Simulation summary

Ba2ZnGa3Sn4 (P-4m2), 119Sn Mössbauer spectrum by r²SCAN → mean isomer shift against CaSnO3 or SnO2 2.14 mm/s
Sn$_4$As$_6$P (Cc), 119Sn Mössbauer spectroscopy by r²SCAN+rVV10 → mean isomer shift against CaSnO3 or SnO2 2.39 mm/s
Mg$_3$In$_2$Sn$_6$ (P$\bar{1}$), 119Sn Mössbauer spectroscopy by r²SCAN → mean isomer shift against CaSnO3 or SnO2 2.66 mm/s
Ca$_2$Rh$_3$PtSn$_4$ (P$\bar{4}$m2), 119Sn Mössbauer spectroscopy by r²SCAN → mean isomer shift against CaSnO3 or SnO2 1.67 mm/s
Y$_4$PtSn$_8$ (Pmm2), 119Sn Mössbauer spectroscopy by r²SCAN → mean isomer shift against CaSnO3 or SnO2 2.06 mm/s